{"compound": "Eu₂SmLiO₄", "space_group": "Pnma", "method": "r2SCAN meta-GGA", "vibrational entropy S_vib at T = 50 K [J/(mol K)]": 19.2, "vibrational entropy S_vib at T = 100 K [J/(mol K)]": 60.8, "vibrational entropy S_vib at T = 200 K [J/(mol K)]": 140.8, "vibrational entropy S_vib at T = 298 K [J/(mol K)]": 203.2, "vibrational entropy S_vib at T = 600 K [J/(mol K)]": 330.4, "vibrational entropy S_vib at T = 1000 K [J/(mol K)]": 429.6}